Computed values

HSE06 with spin–orbit coupling gives p-type carriers in trigonal Na₂BaMg(PO₄)₂ (P-3) a Seebeck coefficient α for a doping density of 1e+18/cm³ at 900 K of 861 uV/K, a Seebeck coefficient α for a doping density of 1e+19/cm³ at 900 K of 663 uV/K, a Seebeck coefficient α for a doping density of 1e+20/cm³ at 900 K of 464 uV/K and a Seebeck coefficient α for a doping density of 1e+21/cm³ at 900 K of 265 uV/K.
r2SCAN+D3(BJ)-ATM predicts that Rh2O3(II)-type In₂O₃ has an ε(0) of 13.4.
r2SCAN meta-GGA predicts that tetragonal SrIrSn₅ (P4/mmm) has a Fermi-level density of states of 0.30 per eV per atom.
r2SCAN meta-GGA gives Sc2TaRu5Si2 (P4/mbm) a number of electrons in occupied 3d states per Sc atom of 1.7, a centre of gravity of the occupied Sc 3d states with respect to the Fermi energy of -1.95 eV, a number of electrons in occupied 5d states per Ta atom of 3.7, a centre of gravity of the occupied Ta 5d states with respect to the Fermi energy of -2.76 eV, a number of electrons in occupied 4d states per Ru atom of 7.5 and a centre of gravity of the occupied Ru 4d states with respect to the Fermi energy of -2.44 eV.
r2SCAN meta-GGA predicts that orthorhombic La₃Ag (Imm2) has an energy width ΔE of the hyperbolic window of 0.00 eV and an average interband ε₂ between 800 and 2500 nm of 64.
r2SCAN+rVV10 predicts that monoclinic P (P2/m) has an E_exf per unit area of 22.4 meV/Å², a layer exfoliation energy (ΔE_exf) of 83 meV per atom, an exfoliation energy from a more stable stacking of 24.8 meV/Å², a single-layer ionization energy (IE) of 5.19 eV and an electron affinity (EA) of a single layer of 4.17 eV.
r2SCAN meta-GGA gives monoclinic CuZnV₂O₇ (C2) an elastic tensor component C44 of 52.6 GPa, an elastic tensor component C55 of 36.8 GPa, an elastic tensor component C66 of 21.5 GPa, an elastic tensor component C15 of -4.9 GPa, an elastic tensor component C25 of -9.4 GPa and an elastic tensor component C35 of -31.4 GPa.
r2SCAN+rVV10 gives rhombohedral TiV₃Se₈ (R-3m) an ωp of 2.09 eV, an rms band velocity at the Fermi level of 4.35 ×10⁵ m/s, a ρ0 × λ of 56.5 ×10⁻¹⁶ Ω m², a minimum unscreened plasma frequency of 0.57 eV, a largest intraband plasma frequency of 2.53 eV and a ρ0λ along the best axis of 39.4 ×10⁻¹⁶ Ω m².